Formula; Symmetry; Functional; Remark; Result
Ga1 O6 V3; R3; DFT-r2SCAN; another spin order may be lower; net magnetic moment per formula unit 6.0 μB
S1 Se3 V2; P3m1; PBE+D3(BJ); another spin order may be lower; net magnetic moment 1.66 μB/formula unit
Mn16 O31 Sb1; Cm; r²SCAN+U; the magnetic order is undecided; total magnetic moment 53.00 μB per formula unit
barium carbodiimide; Pa3̄; r²SCAN+rVV10; -; total magnetic moment per formula unit 0.00 μB
KGaGeS4; P21; r²SCAN+rVV10; -; magnetic moment 0.00 μB per formula unit
Ti2Mn2Rh2AlGe; P-4m2; DFT-r2SCAN; another spin order may be lower; net magnetic moment 0.91 μB/formula unit
α-Sr₂VO₄; -; OFR2; other calculations of this phase find no net moment; magnetic moment 0.91 μB per formula unit
AgCuS; Cmc21; DFT-r2SCAN; -; total spin moment 0.00 μB per formula unit